Computed values

With DFT-r2SCAN, we obtain for Mn3RhPd2 (space group C2/m) a unit cell volume of 173.9 Å³ and a number of atoms in the cell of 12. With GFN1-xTB (tight binding), we obtain for Ge₇Si₃ (space group R3m) a unit cell volume (hexagonal axes) of 708.6 Å³, a number of formula units Z of 3 and a volume per atom of 23.62 Å³. With DFT-PBEsol, we obtain for Hf₃TaTi₆Ir₂ (space group R3m) a unit cell volume (hexagonal axes) of 617.2 Å³ and a number of formula units Z of 3. Calculations on hcp Cu (space group P63/mmc) with DFT-PBEsol yield a unit cell volume of 22.93 Å³ and a number of atoms in the cell of 2. Calculations on In₄AlN₃Sb₂ (space group R3m) with DFT-PBE yield a unit cell volume (hexagonal axes, Z = 3) of 608.6 Å³ and a volume per atom of 20.29 Å³. With DFT-r2SCAN, we obtain for KLi2As (space group R3m) a unit cell volume (hexagonal axes, 12 atoms) of 303.7 Å³. With DFT-HSE06, we obtain for Ga₃AlPN₃ (space group Pm) a unit cell volume of 104.6 Å³, a number of formula units Z of 1 and a volume per atom of 13.07 Å³. With DFT-r2SCAN, we obtain for CsNaPdH2 (space group Cmcm) a unit cell volume of 418.8 Å³ and a number of atoms in the cell of 20. Calculations on Hf₇Rh₆ (space group R3̄m) with DFT-r2SCAN yield a unit cell volume (hexagonal axes) of 684.6 Å³ and a number of atoms in the cell of 39. With MACE-MPA-0 (machine-learned potential), we obtain for TaTi₃C₄ (space group Pm3̄m) a unit cell volume (Z = 1) of 83.42 Å³. With DFT-r2SCAN, we obtain for MoGe₂ (space group P6₂22) a unit cell volume (9 atoms) of 135.3 Å³ and a volume per atom of 15.03 Å³. Calculations on Ni₂TaAl (space group Fm3̄m) with DFT-PBEsol yield a unit cell volume of 207.5 Å³ and a number of formula units Z of 4. Calculations on Sr₂MnFeO₆ (space group R3̄m) with r2SCAN+U yield a unit cell volume (hexagonal axes, Z = 12) of 1386 Å³. Calculations on Sr2TiZrO6 (space group P4/mmm) with rigid-ion Morse (force field) yield a unit cell volume of 132.1 Å³ and a number of formula units Z of 1. With DFT-r2SCAN, we obtain for PtGaAl (space group Cmm2) a unit cell volume of 609.1 Å³, a number of formula units Z of 12 and a volume per atom of 16.92 Å³. With DFT-r2SCAN, we obtain for ReSi (space group P213) a unit cell volume (8 atoms) of 108.4 Å³ and a volume per atom of 13.55 Å³.